Simulation summary

Calculations on Mo3SeBr7 (space group P3m1, no. 156) with HSE06 yield a calculated monolayer energy gap of 2.32 eV.
With r2SCAN, we obtain for Y3NdS6 (space group P21/m, no. 11) (remark: 4f levels left out) a band-gap shift per unit pressure of -36.4 meV/GPa, a calculated band-gap deformation potential dE_g/d ln V of 2.75 eV, a calculated slope of the minimum direct gap vs. ln(V/V0) of 2.75 eV and a bulk modulus of elasticity of 75.6 GPa.
Calculations on SnGa2MgAs4 (space group I-42m, no. 121) with r2SCAN + SOC (remark: The undoped crystal's own electrons and holes change the coefficient by 10 μV/K or more up to 10¹⁸ per cm³ at 900 K, and the second set's often at heavier doping and lower temperature too. Those values hang on the gap, and on giving electrons and holes the same relaxation time. r2SCAN usually makes a gap too narrow. HSE06 gives these bands a gap of 1.10 eV) yield an intrinsic a-axis thermopower at 600 K of -462 uV/K, an intrinsic a-axis thermopower at 900 K of -305 uV/K, a Sc (undoped, 600 K) of -462 uV/K and a Sc (undoped, 900 K) of -297 uV/K.
Calculations on AlIn2Mg9 (space group P4/mmm, no. 123) with LDA yield an electronic DOS in a window of about ±0.4 eV centered on the Fermi energy of 0.373 states/eV per atom.
With r2SCAN, we obtain for AlWIr2 (space group P4/mmm, no. 123) a W-site Vzz of 6.18 ×10²¹ V/m², a quadrupole asymmetry parameter for tungsten of 0.00, an Al-site Vzz of -0.14 ×10²¹ V/m², a quadrupole asymmetry parameter for aluminum of 0.00, a size of the Al NMR quadrupolar coupling CQ of 0.514 MHz and a highest Al NQR frequency of 0.154 MHz.
With r2SCAN+rVV10, we obtain for amorphous Hf20.1Zr11.9Ba2O66 (remark: a learned potential made the glass) a minimum thermal conductivity at 300 K (Cahill-Pohl model) of 0.91 W/m-K, a high-T Cahill-Watson-Pohl minimum thermal conductivity of 1.0 W/m-K, a longitudinal sound velocity vl of 4.97 km/s and a shear wave velocity of 2.52 km/s.
With r2SCAN+rVV10, we obtain for YSb3Te6 (space group P21/m, no. 11) a mass density of 6.05 g/cm^3, an energy above the convex hull of competing phases of 32 meV per atom and a cohesive energy of 3.24 eV per atom.
With r2SCAN+U, we obtain for V4O5F7 (space group P1) a V 3d orbital occupancy per atom of 2.8, a barycentre of the filled part of the V 3d band referenced to the valence band edge Ev of -4.01 eV, an O 2p orbital occupancy per atom of 4.6, a barycentre of the filled part of the O 2p band referenced to the valence band edge Ev of -3.81 eV, a F 2p orbital occupancy per atom of 5.6 and a barycentre of the filled part of the F 2p band referenced to the valence band edge Ev of -4.68 eV.
Calculations on Au3AlBi2 (space group Pm) with r2SCAN yield a density of states at the Fermi level of 0.35 per eV per atom.
Calculations on AlCu4Si (space group P21/m, no. 11) with r2SCAN yield a total magnetic moment per atom of 0.00 μ_B/atom.
With MACE-MPA-0 (machine-learned potential), we obtain for Zr2MgC (space group R3m, no. 160) a bulk modulus K of 72 GPa.
With r2SCAN+U, we obtain for BaMnWO6 (space group P312) a bulk modulus K of 103 GPa.
Calculations on Sr2NiCmO6 (space group Fm-3m, no. 225) with HSE06 yield a calculated bandgap energy of 0.00 eV.
With HSE06 + SOC, we obtain for the interface of AlP with Al0.4375Ga0.5625P grown on GaP(110) a band offset CBM(second layer) − CBM(first layer) of 0.340 eV, a band offset VBM(first layer) − VBM(second layer) of -0.331 eV, a calculated energy gap of the first layer of 2.193 eV and a calculated energy gap of the second layer of 2.202 eV.
Calculations on Rb2MgHg3F12 (space group R-3m) with r2SCAN yield a cell volume per atom of 18.9 Å3/atom.
Calculations on Mg4HgSe2Te3 (space group R3m, no. 160) with MACE-MPA-0+D3(BJ) (machine-learned potential) yield a cell volume per atom of 30.7 Å3/atom.
With r2SCAN+rVV10, we obtain for YNiTe2 (space group P2/m) a Ni–Te nearest-neighbor distance of 2.50 angstrom and an Y–Te nearest-neighbor distance of 3.05 angstrom.
With r2SCAN+U, we obtain for Pu7AsBr12 (space group R-3, no. 148) a Pu 6d orbital occupancy per atom of 1.4, a Pu 5f orbital occupancy per atom of 5.8, a plutonium 5f band centre (filled states only, Fermi level at zero) of -0.97 eV, an As 4s orbital occupancy per atom of 1.3, an arsenic 4s band centre (filled states only, Fermi level at zero) of -10.88 eV and an As 4p orbital occupancy per atom of 3.7.
With r2SCAN + SOC, we obtain for electron carriers in Cr2ZnBaO8 (space group R-3, no. 148) (remark: The electrons are so heavy that they may hop rather than move in bands, which the calculation assumes) a S (900 K, doping 1e+18 cm⁻³) of -850 uV/K, a S (900 K, doping 1e+19 cm⁻³) of -652 uV/K, a S (900 K, doping 1e+20 cm⁻³) of -453 uV/K and a S (900 K, doping 1e+21 cm⁻³) of -255 uV/K.
Calculations on Al6PdSc2 (space group P-3m1, no. 164) with PBEsol yield a lowest ω_opt(Γ) (< 0 if imaginary) of 100.4 cm-1.
Calculations on Ta5Co (space group P4/mmm) with PBEsol yield a bulk modulus K of 218 GPa.
With r2SCAN, we obtain for Sn2Rh2Ti (space group Pmmn, no. 59) a magnetization of 0.039 T and a spin polarization ratio at the Fermi level of -1 %.
With PBEsol, we obtain for SrMgO2 (space group Cmcm) an electron band mass of 0.35 m0.
Calculations on CrMnS4 (space group C2/m, no. 12) with HSE06 yield a calculated bandgap energy of 0.00 eV.
With r2SCAN with HSE06 band edges, we obtain for the NbPtSi/GaP(100) contact (remark: this method failed its lab check) a φBn of 1.17 eV and a φBp of 1.06 eV.
With r2SCAN+rVV10, we obtain for tetragonal InGaAs2(001) [zincblende (100)] grown on cubic ZnSe(100), coincidence cell 2 (remark: not checked against measurements) a band offset VBM(film) − VBM(substrate) of 0.49 eV and a band offset CBM(film) − CBM(substrate) of -1.05 eV.
With SevenNet-0 (machine-learned potential), we obtain for CuScO3 (space group R-3c, no. 167) a cell volume per atom of 10.2 Å3/atom.
Calculations on Be2FrBO3F2 (space group R32, no. 155) (+1% isotropic strain within the (0001) plane) with r2SCAN yield a cell volume per atom of 14.2 Å3/atom.
With HSE12s, we obtain for the (110) surface of Ta8Sn (space group I4/mmm) (13.9 Å film) an electronic DOS in a window of about ±0.2 eV centered on the Fermi energy of 0.792 states/eV per atom.
With PBEsol, we obtain for GaAlIn4P4Sb2 (space group P1, no. 1) (remark: without LO-TO splitting) an ω_max(Γ) of 408 cm-1.
With r2SCAN, we obtain for a film with its surfaces parallel to the (0001) planes of CuPt2 (thickness ≈ 13 Å, Ni substituted for the outermost Pt) a total magnetic moment per atom of 0.23 μ_B/atom.
Calculations on ThGaInCl6 (space group P-31c, no. 163) with r2SCAN+rVV10 shifted to the HSE06 gap yield an optical absorption edge at 1 μm⁻¹ (direct transitions only) of 4.57 eV, a calculated absorption threshold measured from the band-gap energy of 0.33 eV, an optical absorption edge at 10 μm⁻¹ (direct transitions only) of 4.85 eV, a linear absorption coefficient (direct transitions, 589 nm) of 0.00 per μm and a theoretical maximum power conversion efficiency of a 0.5 μm thick solar cell from direct absorption of 0.0 %.